Calculated properties

- SiS<sub>2</sub> [No. 14], point defect Mn<sub>Si</sub>: r2SCAN+rVV10 with HSE06 band edges zero-phonon energy for electron capture at a centre of charge 0 2.31 eV, Franck–Condon shift for electron capture at charge 0 0.52 eV, ⟨ħω⟩ (e⁻ capture, initial q = 0) 42 meV, lower-bound estimate of the Huang–Rhys parameter S for electron trapping in charge state 0 12.5, PL peak position for radiative electron capture by the 0 charge state 1.79 eV
- Be2ZnH6 [Ibam]: r2SCAN meta-GGA energy above hull (E<sub>hull</sub>) 31 meV per atom, cohesive energy (E<sub>coh</sub>) 2.59 eV/atom, density ρ 1.86 g/cm^3